Computed values

According to r2SCAN meta-GGA, Ta2Fe21B6 (Fm-3m) has an energy above the convex hull of 51 meV per atom, a cohesive energy of 5.38 eV per atom, a density of states at the Fermi level of 0.68 per eV per atom, an unrenormalised electronic heat capacity coefficient of 46.4 mJ/(mol K²), a ρ_calc of 8.64 g/cm³ and a formation energy with SOC of -0.175 eV per atom.
At the r2SCAN meta-GGA level, Au2 Ni7 (P-31m, #162) shows an energy above the convex hull of 148 meV per atom, a cohesive energy of 4.23 eV per atom, a density of states at the Fermi level of 1.23 per eV per atom, an unrenormalised electronic heat capacity coefficient of 26.10 mJ/(mol K²), a ρ_calc of 12.06 g/cm³ and a formation energy with SOC of 0.133 eV per atom.
According to r2SCAN+rVV10, harmonic, at constant volume, ilmenite-type CuVO3 (R-3, #148) has a lattice specific heat at 298 K in the harmonic approximation (r2SCAN) of 95.5 J/(mol K).
At the r2SCAN+rVV10 level, Ca4 N1 Te2 (I4/mmm, #139) shows an energy above the convex hull of 74 meV per atom, a cohesive energy of 4.11 eV per atom, a density of states at the Fermi level of 0.46 per eV per atom, an unrenormalised electronic heat capacity coefficient of 7.56 mJ/(mol K²), a ρ_calc of 3.98 g/cm³ and a formation energy with SOC of -1.438 eV per atom.
At the PBEsol+DMFT level, Hf1 Se8 Ti1 V2 (C2/m, #12) shows an electronic specific heat coefficient of 49.07 mJ/(mol K²).
At the r2SCAN meta-GGA level, Cu2 F8 Ga1 Sr1 (P-1, #2) shows an energy above the convex hull of 103 meV per atom, a cohesive energy of 4.25 eV per atom, a density of states at the Fermi level of 0.52 per eV per atom, an unrenormalised electronic heat capacity coefficient of 14.6 mJ/(mol K²) and a ρ_calc of 4.53 g/cm³.
At the r2SCAN meta-GGA level, Mn4 Sn7 Tm4 (I4/mmm, #139) shows an energy above the convex hull of 0.0 meV per atom, a density of states at the Fermi level of 0.31 per eV per atom, an unrenormalised electronic heat capacity coefficient of 10.9 mJ/(mol K²), a ρ_calc of 8.63 g/cm³ and a μ_net without 4f moments of 0.00 μB per formula unit.
At the r2SCAN meta-GGA level, Cr1 Ni2 (C2/m, #12) shows an energy above the convex hull of 60 meV per atom, a cohesive energy of 4.20 eV per atom, a density of states at the Fermi level of 1.13 per eV per atom, an unrenormalised electronic heat capacity coefficient of 8.01 mJ/(mol K²) and a ρ_calc of 8.36 g/cm³.
At the r2SCAN+rVV10 level, Bi5 Sb1 Y6 (C2/m, #12) shows an energy above the convex hull of 0.0 meV per atom, a cohesive energy of 4.65 eV per atom, a density of states at the Fermi level of 0.12 per eV per atom, an unrenormalised electronic heat capacity coefficient of 3.4 mJ/(mol K²), a ρ_calc of 7.62 g/cm³ and a formation energy with SOC of -1.169 eV per atom.
According to r2SCAN meta-GGA, Fe2 Ta1 Ti3 (P4/mmm, #123) has an energy above the convex hull of 40 meV per atom, a cohesive energy of 5.34 eV per atom, a density of states at the Fermi level of 0.67 per eV per atom, an unrenormalised electronic heat capacity coefficient of 9.48 mJ/(mol K²), a ρ_calc of 8.31 g/cm³ and a formation energy with SOC of -0.118 eV per atom.
In the lab, Mn2 S4 Sn1 (tetragonal) shows a density of 4.15 g/cm³ (calculated from X-ray cell). According to r2SCAN meta-GGA, Mn2 S4 Sn1 (Imma, #74) has an energy above the convex hull of 10 meV per atom, a cohesive energy of 3.92 eV per atom, a density of states at the Fermi level of 0.05 per eV per atom, an unrenormalised electronic heat capacity coefficient of 0.84 mJ/(mol K²), a ρ_calc of 4.06 g/cm³ and a formation energy with SOC of -0.838 eV per atom.
According to r2SCAN meta-GGA, Pt1 Ru2 V1 (P4/mmm, #123) has an energy above the convex hull of 18 meV per atom, a cohesive energy of 6.06 eV per atom, a density of states at the Fermi level of 0.78 per eV per atom, an unrenormalised electronic heat capacity coefficient of 7.40 mJ/(mol K²), a ρ_calc of 13.54 g/cm³ and a formation energy with SOC of -0.323 eV per atom.
According to r2SCAN meta-GGA, Co1 Fe1 Ge1 V1 (F-43m, #216) has an energy above the convex hull of 112 meV per atom, a cohesive energy of 4.67 eV per atom, a density of states at the Fermi level of 0.30 per eV per atom, an unrenormalised electronic heat capacity coefficient of 2.80 mJ/(mol K²) and a ρ_calc of 8.49 g/cm³.
At the r2SCAN meta-GGA level, LaYInGa (P4mm) shows an energy above the convex hull of 80 meV per atom, a cohesive energy of 3.95 eV per atom, a density of states at the Fermi level of 0.59 per eV per atom, an unrenormalised electronic heat capacity coefficient of 5.56 mJ/(mol K²) and a ρ_calc of 6.42 g/cm³.
At the PBEsol+DMFT level, Ge1 Ni2 Pd1 Pt1 Si1 (P4mm, #99) shows an electronic specific heat coefficient of 2.484 mJ/(mol K²).
According to r2SCAN meta-GGA, Cu1 Sc3 Si2 Zn3 (P-62m, #189) has an energy above the convex hull of 0.0 meV per atom, a cohesive energy of 3.93 eV per atom, a density of states at the Fermi level of 0.23 per eV per atom, an unrenormalised electronic heat capacity coefficient of 4.95 mJ/(mol K²) and a ρ_calc of 5.15 g/cm³.